Simulation summary

AlGeO3 (P-31m) was studied in HSE, where its κ_L along the highest-κ_L direction (BTE, HSE06, 300 K) equals 56.18 W m-1 K-1.
Within HSE, Hf2ZrO3 (P-62m) (temperature: 300) is found to have a κ_L along the highest-κ_L direction (BTE, HSE06, 300 K) of 30.84 W m-1 K-1, an isotropic average of κ_l at 300 K in the absence of isotopic disorder (HSE06 Boltzmann transport calculation) of 31.24 W m-1 K-1, a relative weight of the four-phonon channel in the scattering of phonons that carry heat, from HSE06-based Boltzmann transport at 300 K of 3.1 %, a cutoff MFP giving half of the total lattice thermal conductivity at 300 K by the BTE with the HSE06 hybrid functional of 86.4 nm, an a-axis lattice thermal conductivity at 300 K (BTE, HSE06) of 29.05 W m-1 K-1 and a lattice thermal conductivity along the b axis at 300 K from the Boltzmann transport equation with HSE06 of 29.05 W m-1 K-1.
In2MoO6 (P42/mnm, #136) was studied in HSE, where its κ_L along the highest-κ_L direction (BTE, HSE06, 300 K) equals 5.99 W m-1 K-1.
lithium orthotitanate (Li4TiO4) (Cmcm, #63) (temperature: 300) was studied in HSE, where its κ_L along the highest-κ_L direction (BTE, HSE06, 300 K) equals 10.75 W m-1 K-1, its isotropic average of κ_l at 300 K in the absence of isotopic disorder (HSE06 Boltzmann transport calculation) equals 8.97 W m-1 K-1, its relative weight of the four-phonon channel in the scattering of phonons that carry heat, from HSE06-based Boltzmann transport at 300 K equals 8.8 %, its cutoff MFP giving half of the total lattice thermal conductivity at 300 K by the BTE with the HSE06 hybrid functional equals 24.6 nm, its a-axis lattice thermal conductivity at 300 K (BTE, HSE06) equals 8.38 W m-1 K-1 and its lattice thermal conductivity along the b axis at 300 K from the Boltzmann transport equation with HSE06 equals 7.53 W m-1 K-1.
AuInO2 (P63/mmc, #194) was studied in HSE, where its κ_L along the highest-κ_L direction (BTE, HSE06, 300 K) equals 41.82 W m-1 K-1.
Within HSE, Ba3N2O12Si6 (P-3, #147) (temperature: 300) is found to have a κ_L along the highest-κ_L direction (BTE, HSE06, 300 K) of 2.83 W m-1 K-1, an isotropic average of κ_l at 300 K in the absence of isotopic disorder (HSE06 Boltzmann transport calculation) of 2.44 W m-1 K-1, a relative weight of the four-phonon channel in the scattering of phonons that carry heat, from HSE06-based Boltzmann transport at 300 K of 9.0 %, a cutoff MFP giving half of the total lattice thermal conductivity at 300 K by the BTE with the HSE06 hybrid functional of 4.6 nm, an a-axis lattice thermal conductivity at 300 K (BTE, HSE06) of 2.83 W m-1 K-1 and a lattice thermal conductivity along the b axis at 300 K from the Boltzmann transport equation with HSE06 of 2.83 W m-1 K-1.
CuMgO6Pt2 (Cmmm, #65) (temperature: 300) was studied in HSE (remark: without scattering by spins), where its κ_L along the highest-κ_L direction (BTE, HSE06, 300 K) equals 43.73 W m-1 K-1, its isotropic average of κ_l at 300 K in the absence of isotopic disorder (HSE06 Boltzmann transport calculation) equals 28.15 W m-1 K-1, its a-axis lattice thermal conductivity at 300 K (BTE, HSE06) equals 23.93 W m-1 K-1, its lattice thermal conductivity along the b axis at 300 K from the Boltzmann transport equation with HSE06 equals 15.51 W m-1 K-1 and its lattice part of the thermal conductivity parallel to c at 300 K (Boltzmann transport theory, HSE06 hybrid DFT) equals 43.73 W m-1 K-1.
Within HSE06+D3, PdSSe (P212121, #19) (temperature: 300) is found to have a κ_L along the highest-κ_L direction (BTE, HSE06, 300 K) of 25.87 W m-1 K-1, an isotropic average of κ_l at 300 K in the absence of isotopic disorder (HSE06 Boltzmann transport calculation) of 18.19 W m-1 K-1, a relative weight of the four-phonon channel in the scattering of phonons that carry heat, from HSE06-based Boltzmann transport at 300 K of 6.7 %, a cutoff MFP giving half of the total lattice thermal conductivity at 300 K by the BTE with the HSE06 hybrid functional of 112.3 nm, an a-axis lattice thermal conductivity at 300 K (BTE, HSE06) of 22.32 W m-1 K-1 and a lattice thermal conductivity along the b axis at 300 K from the Boltzmann transport equation with HSE06 of 25.87 W m-1 K-1.
BaP2Sn2 (R-3m, #166) (temperature: 300) was studied in HSE06+D3 (remark: without scattering by electrons), where its κ_L along the highest-κ_L direction (BTE, HSE06, 300 K) equals 10.22 W m-1 K-1, its isotropic average of κ_l at 300 K in the absence of isotopic disorder (HSE06 Boltzmann transport calculation) equals 10.37 W m-1 K-1, its a-axis lattice thermal conductivity at 300 K (BTE, HSE06) equals 10.22 W m-1 K-1, its lattice thermal conductivity along the b axis at 300 K from the Boltzmann transport equation with HSE06 equals 10.22 W m-1 K-1 and its lattice part of the thermal conductivity parallel to c at 300 K (Boltzmann transport theory, HSE06 hybrid DFT) equals 8.22 W m-1 K-1.
Bi3ZnGe3As5O24 (P3) (temperature: 300) was studied in HSE, where its κ_L along the highest-κ_L direction (BTE, HSE06, 300 K) equals 6.04 W m-1 K-1, its isotropic average of κ_l at 300 K in the absence of isotopic disorder (HSE06 Boltzmann transport calculation) equals 4.80 W m-1 K-1, its relative weight of the four-phonon channel in the scattering of phonons that carry heat, from HSE06-based Boltzmann transport at 300 K equals 8.3 %, its cutoff MFP giving half of the total lattice thermal conductivity at 300 K by the BTE with the HSE06 hybrid functional equals 10.2 nm, its a-axis lattice thermal conductivity at 300 K (BTE, HSE06) equals 6.04 W m-1 K-1 and its lattice thermal conductivity along the b axis at 300 K from the Boltzmann transport equation with HSE06 equals 6.04 W m-1 K-1.